rVV10 gives spinel CdCr2Se4 a Cr spin magnetic moment m_s of 2.83 μ_B.